First-principles data

compound	symmetry	case	functional	remark	result
monoclinic ZrO₂	P2₁/c, monoclinic	pair made of a Hf-on-Zr substitution and the O vacancy (HfZr–VO)	HSE06	-	spin magnetic moment in the +2 charge state 0 μB; spin magnetic moment in the +1 charge state 1 μB; spin magnetic moment in the 0 charge state 0 μB; spin magnetic moment in the -1 charge state 1 μB
baddeleyite-type HfO₂	-	pair made of a La-on-Hf substitution and a Lu-on-Hf substitution (LaHf–LuHf)	HSE06	the host may rearrange around La_Hf–Lu_Hf(+1)	spin magnetic moment in the +1 charge state 1 μB
ZnGaInO₄	P2/m, monoclinic	pair made of a Mg-on-Zn substitution and the Ga vacancy (MgZn–VGa), chemically ordered alloy	HSE06	the host may rearrange around Mg_Zn–v_Ga(0)	spin magnetic moment in the 0 charge state 1 μB
zincblende AlAs	F4̄3m, cubic	pair made of a Be-on-Al substitution and an O-on-As substitution (BeAl–OAs)	HSE06	-	spin magnetic moment in the 0 charge state 0 μB